Computed values

1. TiSi2N4 in #164: r²SCAN volume of the conventional unit cell (Z = 1) 73.01 Å³
2. Pb3Hg2SSe4 in #160: r²SCAN volume of the conventional unit cell (hexagonal axes, 30 atoms) 795.2 Å³
3. RuNi3 in #221: PET-OMat-S (machine-learned potential) volume of the conventional unit cell (4 atoms) 46.62 Å³, volume per atom 11.66 Å³
4. TaVCN in #160: GGA-PBE volume of the conventional unit cell (hexagonal axes, Z = 3) 120.8 Å³